Simulation summary

PBEsol predicts that orthorhombic TaTiO$_4$ (tantalum titanium oxide) (Cmmm, No. 65) has a volume of the unit cell (12 atoms) of 133.5 Å³.
PBEsol predicts that Ag2TlInS4 (I-4) has a conventional cell volume (16 atoms) of 390.0 Å³.
PBEsol predicts that tetragonal Pb$_2$ZrTiO$_6$ (lead zirconium titanium oxide) (I4/m, No. 87) has a unit cell volume of 259.0 Å³, a number of atoms in the cell of 20 and a volume per atom of 12.95 Å³.
PET-OMat-S (machine-learned potential) predicts that tetragonal intermetallic Ti$_2$Ta$_2$Ir$_5$Ni (P4mm, No. 99) has a unit cell volume of 153.2 Å³ and a number of atoms in the cell of 10.
r2SCAN+rVV10 predicts that Ag2Pb2O3 (P-1) has a conventional cell volume (14 atoms) of 257.0 Å³.
r2SCAN+rVV10 gives triclinic C$_{26}$H$_{18}$N$_8$O$_6$ (P$\bar{1}$, No. 2) a cell volume V (Z = 1) of 549.3 Å³ and a volume per atom of 9.470 Å³.
PBEsol predicts that orthorhombic ZnSiAs$_2$ (Ama2, No. 40) has a conventional cell volume (32 atoms) of 688.4 Å³.
BEEF-vdW gives hexagonal BaMg$_3$S$_4$ (barium magnesium sulfide) (P6$_3$/mmc, No. 194) a unit cell volume (Z = 2) of 337.6 Å³.
PBEsol gives orthorhombic LuCrGe$_2$ (lutetium chromium germanide) (Cmcm, No. 63) a cell volume of 294.1 Å³ and a number of formula units Z of 4.
r²SCAN predicts that orthorhombic ordered BaIn$_{0.5}$Al$_{0.5}$ (Imm2, No. 44) has a volume of the unit cell (8 atoms) of 284.0 Å³.
r²SCAN gives rutile ZnF$_2$ a unit cell volume of 69.18 Å³ and a number of atoms in the cell of 6.
rVV10 predicts that trigonal ordered Hf$_{0.5}$Ti$_{0.5}$S$_2$ (P$\bar{3}$m1, No. 164) has a unit cell volume of 508.6 Å³ and a number of atoms in the cell of 24.